{"formula": "Ba₂Pd₆GaGe", "sg": "C2/m, No. 12", "xc": "r2SCAN", "ħω_p [eV]": 2.98, "RMS Fermi velocity [×10⁵ m/s]": 4.37, "product of electrical resistivity ρ and carrier mean free path λ [×10⁻¹⁶ Ω m²]": 27.2, "ωp,min [eV]": 2.69, "largest principal value of ωp [eV]": 3.28, "ρ × λ (best axis) [×10⁻¹⁶ Ω m²]": 22.8}
{"formula": "Sc₃Cu₂Zn₉", "sg": "Immm, No. 71", "xc": "r2SCAN", "ħω_p [eV]": 4.64, "RMS Fermi velocity [×10⁵ m/s]": 5.13, "product of electrical resistivity ρ and carrier mean free path λ [×10⁻¹⁶ Ω m²]": 12.7, "ωp,min [eV]": 4.07, "largest principal value of ωp [eV]": 4.92, "ρ × λ (best axis) [×10⁻¹⁶ Ω m²]": 11.1}
{"formula": "NiPtO₄", "sg": "I4₁md, No. 109", "xc": "r2SCAN+U", "ħω_p [eV]": 2.12, "RMS Fermi velocity [×10⁵ m/s]": 2.24, "product of electrical resistivity ρ and carrier mean free path λ [×10⁻¹⁶ Ω m²]": 26.2, "ωp,min [eV]": 1.60, "largest principal value of ωp [eV]": 2.34, "ρ × λ (best axis) [×10⁻¹⁶ Ω m²]": 21.8}
{"formula": "CoMn₂Se₄", "sg": "C2/m, No. 12", "xc": "r2SCAN", "ħω_p [eV]": 3.09, "RMS Fermi velocity [×10⁵ m/s]": 4.37, "product of electrical resistivity ρ and carrier mean free path λ [×10⁻¹⁶ Ω m²]": 24.4, "ωp,min [eV]": 2.87, "largest principal value of ωp [eV]": 3.49, "ρ × λ (best axis) [×10⁻¹⁶ Ω m²]": 19.9}
{"formula": "Ba₃Ag₃Zn", "sg": "C2/m, No. 12", "xc": "r2SCAN", "ħω_p [eV]": 2.33, "RMS Fermi velocity [×10⁵ m/s]": 3.35, "product of electrical resistivity ρ and carrier mean free path λ [×10⁻¹⁶ Ω m²]": 33.3, "ωp,min [eV]": 1.94, "largest principal value of ωp [eV]": 2.67, "ρ × λ (best axis) [×10⁻¹⁶ Ω m²]": 26.4}
{"formula": "TaPd6Ga", "sg": "P4/mmm", "xc": "r2SCAN", "ħω_p [eV]": 2.48, "RMS Fermi velocity [×10⁵ m/s]": 5.06, "product of electrical resistivity ρ and carrier mean free path λ [×10⁻¹⁶ Ω m²]": 43.8, "ωp,min [eV]": 2.39, "largest principal value of ωp [eV]": 2.53, "ρ × λ (best axis) [×10⁻¹⁶ Ω m²]": 43.0}
{"formula": "Ti₃Ru₂Zn", "sg": "P4/mmm, No. 123", "xc": "r2SCAN", "ħω_p [eV]": 2.68, "RMS Fermi velocity [×10⁵ m/s]": 4.66, "product of electrical resistivity ρ and carrier mean free path λ [×10⁻¹⁶ Ω m²]": 35.7, "ωp,min [eV]": 2.64, "largest principal value of ωp [eV]": 2.71, "ρ × λ (best axis) [×10⁻¹⁶ Ω m²]": 34.9}
{"formula": "AuSb₂", "sg": "Cmcm, No. 63", "xc": "r2SCAN+rVV10", "ħω_p [eV]": 7.46, "RMS Fermi velocity [×10⁵ m/s]": 11.0, "product of electrical resistivity ρ and carrier mean free path λ [×10⁻¹⁶ Ω m²]": 10.3, "ωp,min [eV]": 5.65, "largest principal value of ωp [eV]": 9.23, "ρ × λ (best axis) [×10⁻¹⁶ Ω m²]": 7.45}
{"formula": "W2RhIr2B5", "sg": "Imm2", "xc": "r2SCAN", "ħω_p [eV]": 4.10, "RMS Fermi velocity [×10⁵ m/s]": 4.85, "product of electrical resistivity ρ and carrier mean free path λ [×10⁻¹⁶ Ω m²]": 15.1, "ωp,min [eV]": 3.31, "largest principal value of ωp [eV]": 4.59, "ρ × λ (best axis) [×10⁻¹⁶ Ω m²]": 12.0}
{"formula": "ordered Hf₀.₅Zr₂.₅In₂", "sg": "P4/mmm, No. 123", "xc": "r2SCAN", "ħω_p [eV]": 4.10, "RMS Fermi velocity [×10⁵ m/s]": 4.61, "product of electrical resistivity ρ and carrier mean free path λ [×10⁻¹⁶ Ω m²]": 14.3, "ωp,min [eV]": 2.42, "largest principal value of ωp [eV]": 4.72, "ρ × λ (best axis) [×10⁻¹⁶ Ω m²]": 10.9}
{"formula": "TaIrSi", "sg": "P21/m", "xc": "r2SCAN", "ħω_p [eV]": 1.95, "RMS Fermi velocity [×10⁵ m/s]": 2.60, "product of electrical resistivity ρ and carrier mean free path λ [×10⁻¹⁶ Ω m²]": 36.7, "ωp,min [eV]": 1.38, "largest principal value of ωp [eV]": 2.69, "ρ × λ (best axis) [×10⁻¹⁶ Ω m²]": 20.9}
{"formula": "Mg₈Ga₂Sn", "sg": "C2/m, No. 12", "xc": "r2SCAN", "ħω_p [eV]": 5.20, "RMS Fermi velocity [×10⁵ m/s]": 9.07, "product of electrical resistivity ρ and carrier mean free path λ [×10⁻¹⁶ Ω m²]": 17.2, "ωp,min [eV]": 5.03, "largest principal value of ωp [eV]": 5.41, "ρ × λ (best axis) [×10⁻¹⁶ Ω m²]": 16.0}
{"formula": "CaRuN3", "sg": "P2/m", "xc": "r2SCAN", "ħω_p [eV]": 2.61, "RMS Fermi velocity [×10⁵ m/s]": 2.86, "product of electrical resistivity ρ and carrier mean free path λ [×10⁻¹⁶ Ω m²]": 23.1, "ωp,min [eV]": 1.98, "largest principal value of ωp [eV]": 3.30, "ρ × λ (best axis) [×10⁻¹⁶ Ω m²]": 15.3}
{"formula": "La₂Au₃InAl₄", "sg": "P4̄m2, No. 115", "xc": "r2SCAN", "ħω_p [eV]": 4.58, "RMS Fermi velocity [×10⁵ m/s]": 6.66, "product of electrical resistivity ρ and carrier mean free path λ [×10⁻¹⁶ Ω m²]": 16.7, "ωp,min [eV]": 3.12, "largest principal value of ωp [eV]": 5.16, "ρ × λ (best axis) [×10⁻¹⁶ Ω m²]": 13.3}
{"formula": "Sc3IrGa2Al3", "sg": "P-62m", "xc": "r2SCAN", "ħω_p [eV]": 3.05, "RMS Fermi velocity [×10⁵ m/s]": 4.33, "product of electrical resistivity ρ and carrier mean free path λ [×10⁻¹⁶ Ω m²]": 24.5, "ωp,min [eV]": 2.93, "largest principal value of ωp [eV]": 3.26, "ρ × λ (best axis) [×10⁻¹⁶ Ω m²]": 22.2}
{"formula": "NiPt", "sg": "Cmcm, No. 63", "xc": "r2SCAN", "ħω_p [eV]": 5.87, "RMS Fermi velocity [×10⁵ m/s]": 4.21, "product of electrical resistivity ρ and carrier mean free path λ [×10⁻¹⁶ Ω m²]": 8.10, "ωp,min [eV]": 5.00, "largest principal value of ωp [eV]": 6.72, "ρ × λ (best axis) [×10⁻¹⁶ Ω m²]": 6.27}
{"formula": "L12 Pt3Ga", "sg": "Pm-3m", "xc": "r2SCAN", "ħω_p [eV]": 4.13, "RMS Fermi velocity [×10⁵ m/s]": 3.75, "product of electrical resistivity ρ and carrier mean free path λ [×10⁻¹⁶ Ω m²]": 11.3}
{"formula": "Sc3Mo3Ru10B4", "sg": "Amm2", "xc": "r2SCAN", "ħω_p [eV]": 2.56, "RMS Fermi velocity [×10⁵ m/s]": 3.35, "product of electrical resistivity ρ and carrier mean free path λ [×10⁻¹⁶ Ω m²]": 26.8, "ωp,min [eV]": 1.73, "largest principal value of ωp [eV]": 3.61, "ρ × λ (best axis) [×10⁻¹⁶ Ω m²]": 14.3}
{"formula": "Ti₄Fe₇Ge₆", "sg": "Im3̄m, No. 229", "xc": "r2SCAN", "ħω_p [eV]": 1.81, "RMS Fermi velocity [×10⁵ m/s]": 1.76, "product of electrical resistivity ρ and carrier mean free path λ [×10⁻¹⁶ Ω m²]": 29.1, "degree of spin polarization of the current [%]": 24}
{"formula": "Ni3Bi2Se2", "sg": "C2/m", "xc": "r2SCAN", "ħω_p [eV]": 3.57, "RMS Fermi velocity [×10⁵ m/s]": 5.50, "product of electrical resistivity ρ and carrier mean free path λ [×10⁻¹⁶ Ω m²]": 22.9, "ωp,min [eV]": 3.06, "largest principal value of ωp [eV]": 3.95, "ρ × λ (best axis) [×10⁻¹⁶ Ω m²]": 18.2}
{"formula": "Y2IrCuGa4", "sg": "Amm2", "xc": "r2SCAN", "ħω_p [eV]": 3.73, "RMS Fermi velocity [×10⁵ m/s]": 5.19, "product of electrical resistivity ρ and carrier mean free path λ [×10⁻¹⁶ Ω m²]": 19.7, "ωp,min [eV]": 2.70, "largest principal value of ωp [eV]": 4.84, "ρ × λ (best axis) [×10⁻¹⁶ Ω m²]": 12.0}
{"formula": "Mg₄ScNb₃N₈", "sg": "R3̄m, No. 166", "xc": "r2SCAN", "ħω_p [eV]": 3.79, "RMS Fermi velocity [×10⁵ m/s]": 5.01, "product of electrical resistivity ρ and carrier mean free path λ [×10⁻¹⁶ Ω m²]": 18.0, "ωp,min [eV]": 2.71, "largest principal value of ωp [eV]": 4.23, "ρ × λ (best axis) [×10⁻¹⁶ Ω m²]": 14.7}
{"formula": "WMnRhIr", "sg": "Pmmm, No. 47", "xc": "r2SCAN", "ħω_p [eV]": 5.51, "RMS Fermi velocity [×10⁵ m/s]": 4.36, "product of electrical resistivity ρ and carrier mean free path λ [×10⁻¹⁶ Ω m²]": 8.30, "ωp,min [eV]": 5.35, "largest principal value of ωp [eV]": 5.76, "ρ × λ (best axis) [×10⁻¹⁶ Ω m²]": 7.58}
{"formula": "Tl₅Mg₃Br₁₂", "sg": "P6̄2m, No. 189", "xc": "r2SCAN+rVV10", "ħω_p [eV]": 1.20, "RMS Fermi velocity [×10⁵ m/s]": 2.26, "product of electrical resistivity ρ and carrier mean free path λ [×10⁻¹⁶ Ω m²]": 87.1, "ωp,min [eV]": 0.88, "largest principal value of ωp [eV]": 1.67, "ρ × λ (best axis) [×10⁻¹⁶ Ω m²]": 52.6}